First-principles data

[TM] Mg₂CdZnSe₄ [P4̄m2]: unit cell volume = 205.4 Å³, number of formula units Z = 1
[SevenNet-l3i5 (machine-learned potential)] Sc₂TiPt₃ [Immm]: unit cell volume (12 atoms) = 217.1 Å³
[revPBE] RbInZr₂O₆ [I4̄2m]: unit cell volume = 281.1 Å³, number of formula units Z = 2, volume per atom = 14.05 Å³
[r2SCAN+D3(BJ)] Re2MoS5Se [Cm]: unit cell volume = 329.6 Å³, number of formula units Z = 2
[MACE-MPA-0 (machine-learned potential)] Gd₆TaO₁₂ [R3̄]: unit cell volume (hexagonal axes, Z = 3) = 816.7 Å³
[DFT-r2SCAN] Mo₃Co₃Al₂ [R32]: unit cell volume (hexagonal axes, Z = 3) = 317.6 Å³, volume per atom = 13.23 Å³
[DFT-PBE] Eu2STe [P4/mmm]: unit cell volume = 121.5 Å³, number of atoms in the cell = 4
[DFT-r2SCAN] FePS [P2₁/c]: unit cell volume = 158.6 Å³, number of atoms in the cell = 12, volume per atom = 13.22 Å³
[PBE0] La₃AuS₆ [P1̄]: unit cell volume (10 atoms) = 259.5 Å³, volume per atom = 25.95 Å³
[DFT-PBEsol] Sr2TiN2Br2 [I4/mmm]: unit cell volume (14 atoms) = 273.1 Å³
[DFT-r2SCAN] Mg₂Ni₃Pt [R3̄m]: unit cell volume (hexagonal axes, 18 atoms) = 248.8 Å³, volume per atom = 13.82 Å³
[r2SCAN+rVV10] Rb₂B₂S₅ [Pnma]: unit cell volume = 961.9 Å³, number of formula units Z = 4